First-principles data

| Crystal | Symmetry | Case | Method | Result |
|---|---|---|---|---|
| U2Th2N7 | Fd-3m | - | r2SCAN | plasma frequency ω_p 1.41 eV; v_F,rms 1.38 ×10⁵ m/s; λ × ρ_0 34.9 ×10⁻¹⁶ Ω m² |
| Ag2SrBaP2 | P-3m1 | - | r²SCAN+rVV10 | specific heat capacity at constant volume c_V (T = 298 K) 0.284 J/g·K |
| Ni2HfSi2 | I4/mmm | - | r2SCAN | mean Hf Bader volume 13.5 Å3; mean Ni Bader volume 12.7 Å3; mean Si Bader volume 13.9 Å3 |
| Cd2MgS3 | Cmc2_1 | - | HSE06 | calculated band-gap energy 2.98 eV |
| Zn3Te2Se | Cc | - | AMSET without the carriers' screening of phonons (r²SCAN's bands fitted to HSE06's, with spin-orbit coupling) | AMSET hole drift mobility at T = 600 K 24 cm² V⁻¹ s⁻¹; AMSET-calculated p-type power factor maximized over carrier concentration at 600 K 12.2 μW/(cm K²); S (AMSET, p = 10¹⁹ cm⁻³, T = 600 K) 381 uV/K; p-type zT_max at 600 K for an assumed κ_lat 0.51; μ_h (AMSET, 600 K, second-best axis) 21 cm² V⁻¹ s⁻¹; hole POP scattering rate at 600 K (undoped crystal) 110.7 per ps |
| ordered Sr0.5Ba0.5 | Pm-3m | - | r2SCAN | atomic volume 60.9 A^3/atom |
| BaSiTe3 | P-1 | holes | HSE06+SOC | Seebeck coefficient S at T = 300 K and doping concentration 1e+18 cm⁻³ 474 uV/K; Seebeck coefficient S at T = 300 K and doping concentration 1e+19 cm⁻³ 282 uV/K; Seebeck coefficient S at T = 300 K and doping concentration 1e+20 cm⁻³ 132 uV/K; Seebeck coefficient S at T = 300 K and doping concentration 1e+21 cm⁻³ 43 uV/K |
| SrPTe3 | P21/c | S on P's site, in the growth that favours it most | r²SCAN+rVV10 with HSE06 band edges | formation energy (charge +1, Fermi level at VBM) 1.16 eV; formation energy (charge 0, Fermi level at VBM) 2.50 eV; formation energy (charge -1, Fermi level at VBM) 3.41 eV; formation energy (charge -2, Fermi level at VBM) 5.00 eV; formation energy (charge -3, Fermi level at VBM) 6.78 eV |